Computed values

- karrooite (magnesium dititanate): derived from HSE06, and from the study of self-trapping (r²SCAN, with the carrier's self-interaction removed), with any spin-orbit correction calculated band gap, with any spin-orbit shift, less the depth of the self-trapped electron's level 3.64 eV
- NaCsS3 in Cmc2_1: derived from HSE06, and from the study of self-trapping (r²SCAN, with the carrier's self-interaction removed), with any spin-orbit correction calculated band gap, with any spin-orbit shift, less the depth of the self-trapped electron's level 0.77 eV